According to HSE06, the La2CrO6(001) surface (space group C2/c, No. 15) (LaO-terminated, with O beneath, from the bulk band edges) has a surface ionization potential (IP) of 6.1 eV. At the r²SCAN level, the Sc3GaO6(14-50) surface (space group R-3, No. 148) (O-terminated, with Sc3O5 beneath, from the bulk band edges) shows a surface ionization potential (IP) of 6.3 eV. At the WC level, the Ga5N2As2Sb(11-20) surface (space group R3m, No. 160) (3.7 Å film) shows a surface ionization potential (IP) of 5.3 eV. At the r²SCAN level, the Gd3GaO6(010) surface (space group Cmc21, No. 36) (terminated by 2 O, with O beneath, from the bulk band edges) shows a surface ionization potential (IP) of 6.9 eV. According to HSE06, the TlHgAsS3(111) surface (space group Cmce, No. 64) (S-terminated, with TlS beneath, from the bulk band edges) has a surface ionization potential (IP) of 5.8 eV. At the HSE06 level, the ordered Mg0.5Zn0.5Te(101) surface (space group I-42d, No. 122) (terminated by a half layer of Te, with Mg beneath, from the bulk band edges) shows a surface ionization potential (IP) of 6.2 eV. At the HSE06 level, the (001) surface of paracostibite (CoSbS) (S-terminated, with Co beneath, from the bulk band edges) shows a surface ionization potential (IP) of 5.6 eV. At the r²SCAN+rVV10 level, the BaIn2As2(10-1) surface (space group P2/m, No. 10) (In-terminated, with In and In beneath, from the bulk band edges) shows a surface ionization potential (IP) of 4.4 eV. According to r²SCAN, the Rb2RuO4(101) surface (space group Pnma, No. 62) (terminated by a half layer of O, with a half layer of O and RuO2 beneath, from the bulk band edges) has a surface ionization potential (IP) of 4.8 eV. At the HSE06 level, the Cd4BeSe5(210) surface (space group I-4, No. 82) (Se-terminated, with Cd4BeSe3 beneath, from the bulk band edges) shows a surface ionization potential (IP) of 6.3 eV. According to r²SCAN, the Al2WO6(0001) surface (space group P-31m, No. 162) (terminated by a half layer of Al, with 3 O beneath, from the bulk band edges) has a surface ionization potential (IP) of 8.9 eV. At the HSE06 level, the (011) surface of LiTaO3 (space group Pnma) (ending in O over half a plane of Li and TaO, from the bulk band edges) shows a surface ionization potential (IP) of 8.8 eV. According to HSE06, the Sr2PdO3(110) surface (space group Immm, No. 71) (O-terminated, with Sr2PdO2 beneath, from the bulk band edges) has a surface ionization potential (IP) of 6.1 eV. According to r²SCAN, the YMoN3(010) surface (space group C2/c, No. 15) has a surface ionization potential (IP) of 5.8 eV. According to HSE06, the SrAg2SnSe2S2(10-1) surface (space group C2, No. 5) (SeS-terminated, with Ag beneath, from the bulk band edges) has a surface ionization potential (IP) of 5.2 eV. According to r²SCAN+rVV10, the Cs2Pb2Te3(11-1) surface (space group C2/c, No. 15) has a surface ionization potential (IP) of 3.7 eV.